PtMo2Te3Se3 in R3; PBEsol+DMFT; electronic heat capacity coefficient γ 29.736 mJ/(mol K²)